{"formula": "As4Ba2Mg2U", "sg": "C2/m, #12", "xc": "r2SCAN+rVV10", "per-atom electron population of the occupied Ba(5p) states": 6.0, "Ba 5p-band center vs. EF (occupied states) [eV]": -13.91, "per-atom electron population of the occupied U(6d) states": 2.6, "per-atom electron population of the occupied U(5f) states": 2.9, "U 5f-band center vs. EF (occupied states) [eV]": -0.88, "per-atom electron population of the occupied As(4s) states": 1.7}
{"formula": "Mg7Sn", "sg": "I4/mmm, #139", "xc": "r²SCAN", "per-atom electron population of the occupied Sn(5s) states": 1.8, "Sn 5s-band center vs. EF (occupied states) [eV]": -7.55, "per-atom electron population of the occupied Sn(5p) states": 4.2, "Sn 5p-band center vs. EF (occupied states) [eV]": -2.82}
{"formula": "Hf2Ni4Sb4Ti", "sg": "I-42m, #121", "xc": "r²SCAN", "per-atom electron population of the occupied Sb(5s) states": 1.5, "barycentre of the filled part of the Sb 5s band referenced to the valence band edge Ev [eV]": -9.93, "per-atom electron population of the occupied Sb(5p) states": 3.7, "barycentre of the filled part of the Sb 5p band referenced to the valence band edge Ev [eV]": -3.31}
{"formula": "Ag8Ga2Zn3", "sg": "C2/m, #12", "xc": "r²SCAN", "per-atom electron population of the occupied Ag(4d) states": 9.8, "Ag 4d-band center vs. EF (occupied states) [eV]": -5.01, "per-atom electron population of the occupied Zn(3d) states": 10, "Zn 3d-band center vs. EF (occupied states) [eV]": -7.70, "per-atom electron population of the occupied Ga(4s) states": 1.5, "Ga 4s-band center vs. EF (occupied states) [eV]": -6.78}